Rb₅Hg₂F₁₂ [C2/m, no. 12]
functional: r2SCAN meta-GGA
E above hull: 72 meV atom⁻¹
atomization energy per atom: 2.90 eV/atom
Fermi-level density of states: 0.20 per eV per atom
unenhanced Sommerfeld coefficient γ: 8.9 mJ/(mol K²)
ρ: 4.55 g/cm^3
formation energy with SOC: -2.101 eV/atom

La2Au9Zn3 [C222]
functional: r2SCAN meta-GGA
E above hull: 0.0 meV atom⁻¹
atomization energy per atom: 3.64 eV/atom
Fermi-level density of states: 0.35 per eV per atom
unenhanced Sommerfeld coefficient γ: 11.3 mJ/(mol K²)
ρ: 13.82 g/cm^3
formation energy with SOC: -0.573 eV/atom

Sr₂PdPt₃ [R-3m, no. 166]
functional: r2SCAN meta-GGA
E above hull: 0.0 meV atom⁻¹
atomization energy per atom: 5.00 eV/atom
Fermi-level density of states: 0.61 per eV per atom
unenhanced Sommerfeld coefficient γ: 8.64 mJ/(mol K²)
ρ: 12 g/cm^3
formation energy with SOC: -0.853 eV/atom

Mg₂CoZn [Imm2, no. 44]
functional: r2SCAN meta-GGA
E above hull: 95 meV atom⁻¹
atomization energy per atom: 2.38 eV/atom
Fermi-level density of states: 0.30 per eV per atom
unenhanced Sommerfeld coefficient γ: 2.80 mJ/(mol K²)
ρ: 4.48 g/cm^3

FeCoP₆ [C2/m, no. 12]
functional: r2SCAN meta-GGA
E above hull: 47 meV atom⁻¹
atomization energy per atom: 4.11 eV/atom
Fermi-level density of states: 0.05 per eV per atom
unenhanced Sommerfeld coefficient γ: 0.96 mJ/(mol K²)
ρ: 4.32 g/cm^3

ScZrSe [Cmcm, no. 63]
functional: r2SCAN meta-GGA
E above hull: 80 meV atom⁻¹
atomization energy per atom: 5.23 eV/atom
Fermi-level density of states: 0.33 per eV per atom
unenhanced Sommerfeld coefficient γ: 2.34 mJ/(mol K²)
ρ: 5.45 g/cm^3

CoPt₆Ga [P4/mmm, no. 123]
functional: r2SCAN meta-GGA
E above hull: 23 meV atom⁻¹
atomization energy per atom: 5.49 eV/atom
Fermi-level density of states: 0.76 per eV per atom
unenhanced Sommerfeld coefficient γ: 14.32 mJ/(mol K²)
ρ: 18.3 g/cm^3
formation energy with SOC: -0.259 eV/atom

Cs3Ag2Br6 [I4/mmm]
functional: r2SCAN+rVV10
E above hull: 16 meV atom⁻¹
atomization energy per atom: 2.91 eV/atom
Fermi-level density of states: 0.14 per eV per atom
unenhanced Sommerfeld coefficient γ: 3.5 mJ/(mol K²)
ρ: 4.53 g/cm^3